First-principles data

| Formula | Space group | Functional | Result |
|---|---|---|---|
| monoclinic Pd$_{2}$Zn | P2/m | r2SCAN | 4d orbital population per Pd atom (occupied states) 9.5; centre of gravity of the occupied Pd 4d states with respect to the Fermi energy -2.70 eV; 3d orbital population per Zn atom (occupied states) 10; centre of gravity of the occupied Zn 3d states with respect to the Fermi energy -7.12 eV |
| orthorhombic GaGeI | Cmcm | r2SCAN+rVV10 | 4s orbital population per Ga atom (occupied states) 1.2; occupied Ga 4s band center relative to the valence band maximum -7.10 eV; 4p orbital population per Ga atom (occupied states) 1.8; 4s orbital population per Ge atom (occupied states) 1.3; occupied Ge 4s band center relative to the valence band maximum -9.20 eV; 4p orbital population per Ge atom (occupied states) 2.8 |